Computed values

According to HSE06 hybrid DFT, MoSc2O6 in P4_2/mnm has an electronic part of the relative permittivity (εel) of 5.01, an index of refraction (n) of 2.24, a birefringence of 0.088, a sub-bandgap reflectance of 0.146 and an electronic polarisability of 14.4 Å³ per formula unit.